Computed values

Formula	Symmetry	Theory	Result
MgCdSe2	P4/mmm	PET-OMAD-S (machine-learned potential)	cell volume V 85.84 Å³; number of formula units Z 1
α-Sn	-	PET-OMAD-S (machine-learned potential)	unit-cell volume (8 atoms) 278.3 Å³
NbRh2Zn	Fm-3m	GGA-PBE	unit-cell volume 239.4 Å³; number of atoms in the cell 16; volume per atom 14.96 Å³
Fe2Pt3Pd7	C2/m	EAM (force field)	unit cell volume (24 atoms) 338.3 Å³
Sr3Sb2O8	R-3m	r²SCAN	volume of the conventional unit cell (hexagonal axes, 39 atoms) 615.0 Å³; volume per atom 15.77 Å³
cubic CsPbBr3	Pm-3m	CHGNet 0.3.0 (machine-learned potential)	cell volume V 218.9 Å³; number of formula units Z 1; volume per atom 43.79 Å³
Y5SiSe4	I4/m	r²SCAN	unit-cell volume (20 atoms) 485.0 Å³
In3GaAlAs5	Imm2	r²SCAN	volume of the unit cell 521.8 Å³; number of formula units Z 2
HgPb3	Pm-3m	r²SCAN	unit cell volume (4 atoms) 117.6 Å³; volume per atom 29.41 Å³
Y5Ni2Te2	Cmcm	r²SCAN	unit cell volume (36 atoms) 901.8 Å³
NaZnH3	Pm-3m	r²SCAN	unit cell volume (Z = 1) 47.76 Å³
Sc4SnC2S	P-6m2	r²SCAN	unit cell volume (8 atoms) 134.7 Å³
BaAlSiH	P3m1	r²SCAN	cell volume (4 atoms) 84.88 Å³
Sr6RhAu2	P21/c	r²SCAN	volume of the conventional unit cell 666.5 Å³; number of formula units Z 2
TlBi3O4Cl2	Amm2	r2SCAN+rVV10	unit cell volume (Z = 2) 390.6 Å³
PbYCuS3	Pnma	r²SCAN	unit-cell volume (Z = 4) 522.7 Å³
MgTeF6	R-3	r²SCAN	conventional cell volume (hexagonal axes, Z = 3) 343.7 Å³; volume per atom 14.32 Å³
L10 TiGa	-	HSE	conventional cell volume (2 atoms) 30.96 Å³; volume per atom 15.48 Å³
CSi7	P3m1	GFN1-xTB (tight binding)	volume of the unit cell (8 atoms) 154.3 Å³
Fe2CoPtNi2	P4mm	GGA-PBEsol	volume of the conventional unit cell 69.75 Å³; number of formula units Z 1; volume per atom 11.62 Å³
TlFe(CO3)(SeO3)	P1	r2SCAN+U+rVV10	unit cell volume 410.4 Å³; number of atoms in the cell 30
zincblende HgTe	-	GGA-PBEsol	unit cell volume 275.9 Å³; number of formula units Z 4
Ti8O13	R-3	r2SCAN+U	unit cell volume (hexagonal axes) 759.2 Å³; number of formula units Z 3; volume per atom 12.05 Å³
HgPbS2	P-4m2	MS1	unit cell volume (4 atoms) 123.5 Å³; volume per atom 30.87 Å³
NiAl2O4	Fd-3m	GGA-PBEsol	cell volume 526.6 Å³; number of atoms in the cell 56
AgLa2	P4/mmm	AM05	unit-cell volume (6 atoms) 175.1 Å³; volume per atom 29.18 Å³
ZnSn2GeO4	Cm	rev-vdW-DF2	unit cell volume (Z = 2) 243.3 Å³
InGa3Te2S2	Pm	PET-OMAD-S+D3(BJ) (machine-learned potential)	unit cell volume 200.9 Å³; number of formula units Z 1; volume per atom 25.12 Å³
LaPt3S4	C2/m	r2SCAN+rVV10	volume of the conventional unit cell 304.6 Å³; number of formula units Z 2
NaLaO2	I4_1/amd	r2SCAN+rVV10	unit cell volume (16 atoms) 259.7 Å³
NbMnRuAl	F-43m	MACE-MPA-0 (machine-learned potential)	volume of the conventional unit cell (16 atoms) 230.8 Å³
MgNiSiO4 olivine	-	r2SCAN+U+rVV10	volume of the conventional unit cell (28 atoms) 283.1 Å³; volume per atom 10.11 Å³